Simulation summary

According to PBEsol+DMFT, Re3VTe8 (R-3m, rhombohedral) has a Sommerfeld coefficient γ of 26.08 mJ/(mol K²).
According to r2SCAN, AlZn2La (Amm2, orthorhombic) has a hull distance of 73 meV atom⁻¹, a cohesion energy of 3.01 eV per atom, a density of states at the Fermi level of 0.30 per eV per atom, a bare Sommerfeld coefficient of 2.88 mJ/(mol K²) and a crystallographic density Dx of 5.96 g/cm3.
At the r2SCAN level, YCa (R-3m, rhombohedral) shows a hull distance of 45 meV atom⁻¹, a cohesion energy of 3.06 eV per atom, a density of states at the Fermi level of 0.85 per eV per atom, a bare Sommerfeld coefficient of 4.00 mJ/(mol K²) and a crystallographic density Dx of 2.86 g/cm3.
According to PBEsol, ordered Ga2S2Te0.5Se0.5 (Imm2, orthorhombic) has an average ε∞ of 6.165, a heat capacity at constant pressure (300 K) of 114.05 J/(mol K), an entropy S at T = 298.15 K of 167.10 J/(mol K) and a mean long-wavelength refractive index of 2.483.
According to PBEsol+DMFT, ordered Hf0.5Zr0.5V5 (C2/m, monoclinic) (biaxial ε∥ = +1.6%, (001) plane) has a Sommerfeld coefficient γ of 36.018 mJ/(mol K²).
At the r2SCAN level, Fe3C-type Pd3Si shows a lattice vibrational entropy at 50 K of 14.0 J/(mol K), a lattice vibrational entropy at 100 K of 45.6 J/(mol K), a lattice vibrational entropy at 200 K of 96.8 J/(mol K), a lattice vibrational entropy at 298 K of 132.4 J/(mol K), a lattice vibrational entropy at 600 K of 199.6 J/(mol K) and a lattice vibrational entropy at 1000 K of 249.6 J/(mol K).
At the PBEsol+DMFT level, monoclinic Co2NiSe4 (C2/m, monoclinic) shows a Sommerfeld coefficient γ of 14.714 mJ/(mol K²).
At the r2SCAN level, Zn6IrNi5 (Cmmm, orthorhombic) shows a hull distance of 3 meV atom⁻¹, a cohesion energy of 3.52 eV per atom, a density of states at the Fermi level of 0.42 per eV per atom, a bare Sommerfeld coefficient of 11.8 mJ/(mol K²), a crystallographic density Dx of 10.17 g/cm3 and a formation energy E_f calculated with spin–orbit coupling (SOC) of -0.249 eV per atom.
At the PBEsol+DMFT level, Cr2SrC2 (I4/mmm, tetragonal) (biaxial ε∥ = -1%, (001) plane) shows a Sommerfeld coefficient γ of 20.880 mJ/(mol K²).
At the r2SCAN level, AuPt9Pd2 (P4/mmm, tetragonal) shows a hull distance of 30 meV atom⁻¹, a cohesion energy of 5.23 eV per atom, a density of states at the Fermi level of 1.55 per eV per atom, a bare Sommerfeld coefficient of 43.8 mJ/(mol K²), a crystallographic density Dx of 19.49 g/cm3 and a formation energy E_f calculated with spin–orbit coupling (SOC) of -0.005 eV per atom.
At the a learned potential, harmonic, on a structure that the potential relaxed and DFT didn't level, Si2CN4 (Cc, monoclinic) shows a first phononic band gap edge ratio from a machine-learned interatomic potential (upper/lower, 1 when there is no gap) of 1.05, an EZP (ML potential) of 123.3 meV atom⁻¹ and a vibrational entropy at 298 K by a learned potential of 83.3 J/(mol K).
According to r2SCAN, Ta2Nb2Mn (I4/mmm) has a hull distance of 55 meV atom⁻¹, a cohesion energy of 6.40 eV per atom, a density of states at the Fermi level of 0.75 per eV per atom, a bare Sommerfeld coefficient of 8.90 mJ/(mol K²), a crystallographic density Dx of 12.18 g/cm3 and a formation energy E_f calculated with spin–orbit coupling (SOC) of -0.007 eV per atom.